Computed values

Sc2Fe5C4 (space group #69) by DFT (r2SCAN) -> absorption of a small sphere in water (400 to 700 nm) 13 μm²/μm³, absorption of a small sphere in water (700 to 1350 nm) 5.2 μm²/μm³
Cs2Rb3AtO6 (space group #12) by DFT (r2SCAN) -> electrons per atom (filled shells, Cs 5p) 5.9, band centre from the valence band top (filled shells, Cs 5p) -7.68 eV, electrons per atom (filled shells, Rb 4p) 6.0, band centre from the valence band top (filled shells, Rb 4p) -9.77 eV, electrons per atom (filled shells, At 6p) 1.6, band centre from the valence band top (filled shells, At 6p) -4.60 eV
Rb2KAu3Bi2 (space group #166), under +1.5% shear between [0001] and [11-20] by hybrid DFT (HSE06) (remark: doubtful) -> hole mass (harmonic mean over directions) 0.405 m_e
K2TaBr6 (space group P21/c) by hybrid DFT (HSE06) -> sizes of the largest moments within atomic spheres (Ta) 0.61 μB